First-principles data

| formula | space group | theory | volume of the unit cell [Å³] | number of formula units Z | volume per atom [Å³] |
|---|---|---|---|---|---|
| Hf₂LiIn | #123 | WC | 77.02 | 1 | 19.26 |